{"compound": "MnIrSi", "space_group": "P-62m", "method": "r2SCAN", "net magnetic moment [μB per formula unit]": 3.95}
{"compound": "Fe₅Sn₇", "space_group": "I4mm", "method": "r2SCAN", "magnetic moment [μB per formula unit]": 0.00}